Formula & Symmetry & Case & Functional & γ [mJ/(mol K²)] \\
\hline
V2Sn & I4/mmm, no. 139 & +2% biaxial strain in the (100) plane, other dimensions held & PBEsol+DMFT & 6.534 \\